Calculated properties

formula & space group & theory & result \\
\hline
Rb₃DyHo₂S₆ & C2/m & r2SCAN+rVV10 & cell volume V 639.6 Å³; number of atoms in the cell 24 \\
Tc₃IrSi₄ & R3 & r2SCAN & volume of the unit cell (hexagonal axes, 24 atoms) 320.6 Å³ \\
TaWZr₂S₈ & P3m1 & r2SCAN+D3(BJ) & unit cell volume (12 atoms) 246.1 Å³; volume per atom 20.51 Å³ \\
AuAlSe₂ & C2/c & PBEsol & unit cell volume 348.4 Å³; number of atoms in the cell 16 \\
TaRuGe & P-6m2 & PET-OMAD-S (machine-learned potential) & cell volume V 45.13 Å³; number of formula units Z 1 \\
Ti₄O₄N & I4/m & r2SCAN & volume of the unit cell 182.0 Å³; number of atoms in the cell 18 \\
Sr₂Mo₄SiGe₃C₂ & I4mm & PBEsol & unit cell volume 400.0 Å³; number of formula units Z 2 \\
Sb2TeSe2 & C2/m & PBEsol+D3 & conventional cell volume 541.5 Å³; number of atoms in the cell 20; volume per atom 27.07 Å³ \\
Ag2IBr & R-3m & r2SCAN+rVV10 & volume of the conventional unit cell (hexagonal axes) 309.1 Å³; number of formula units Z 3; volume per atom 25.76 Å³ \\
Ru₂Rh & C2/c & optB88-vdW & unit cell volume (Z = 4) 167.6 Å³; volume per atom 13.96 Å³ \\
Eu₂Sn & P6₃/mmc & r2SCAN+rVV10 & unit cell volume (6 atoms) 188.5 Å³; volume per atom 31.41 Å³ \\
Hf2ZrGe2O10 & R3m & PET-OMat-S (machine-learned potential) & unit cell volume (hexagonal axes, Z = 3) 467.6 Å³; volume per atom 10.39 Å³ \\
ZrTiPt & P4/nmm & r2SCAN-L & cell volume (Z = 2) 108.8 Å³ \\
Hg₂ZnSe₃ & P3m1 & PBEsol & volume of the unit cell (Z = 1) 159.5 Å³; volume per atom 26.58 Å³ \\
Fe₃IrN & Pm-3m & PET-OMat-S (machine-learned potential) & volume of the unit cell (5 atoms) 56.87 Å³ \\
CdSnAsBi & R3m & PBE & volume of the conventional unit cell (hexagonal axes) 407.7 Å³; number of formula units Z 3 \\